Simulation summary

| compound | symmetry | method | remark | result |
|---|---|---|---|---|
| Rb3Fe2I8 | P1 | r²SCAN+U+rVV10 | - | maximum spin moment within an atomic sphere 3.82 Bohr magnetons |
| CsNaTe | P4/nmm | r²SCAN+rVV10 | without LO-TO splitting | highest-frequency Γ mode without LO–TO splitting 175 cm-1 |
| AcCuGa6 | P4/mmm | r²SCAN | - | density of states at the Fermi energy 0.20 per eV per atom |
| a-Zr–Ta–O (17.7 at.% Zr, 13.4 at.% Ta and 68.9 at.% O) | - | r²SCAN+rVV10 | a learned potential made the glass | κ_min (Cahill-Pohl, 300 K) 0.92 W m⁻¹ K⁻¹; high-temperature limit of the Cahill-Pohl minimum thermal conductivity 1.0 W m⁻¹ K⁻¹; longitudinal speed of sound 4.92 km/s; transverse sound speed cT 2.58 km/s |
| tetragonal Si5GeSn4 | I-4m2, #119 | PBEsol+D3(BJ) | - | elastic constant C33 105.9 GPa; elastic constant C44 49.84 GPa; VRH Poisson's ratio 0.252; Vickers hardness (empirical model) 6.067 GPa; longitudinal acoustic velocity (polycrystalline average) 5.188 km/s; shear sound speed (polycrystalline) 2.987 km/s |
| CoSi2(111) contact to 1L MoS2 | - | r²SCAN+rVV10 | - | rigid work of separation 0.381 J m-2; vertical separation dz at the interface 3.08 angstrom; contact work function 5.24 eV; E_vac(with sheet) − E_vac(without sheet) -0.0130 eV |
| orthorhombic La4AuGa3 | Pmm2, #25 | r²SCAN | - | ε2^inter(0.5 eV) 63; ε2^inter(0.75 eV) 41; ε2^inter(1 eV) 31; ε2^inter(1.25 eV) 24; ε2^inter(1.5 eV) 20; ε2^inter(2 eV) 20 |
| NaCaLaH6 | P3 | GGA-PBEsol | - | elastic constant C33 116.2 GPa; elastic constant C44 35.83 GPa; VRH Poisson's ratio 0.218; longitudinal acoustic velocity (polycrystalline average) 5.093 km/s; shear sound speed (polycrystalline) 3.059 km/s; Debye temperature from elastic constants 437.2 K |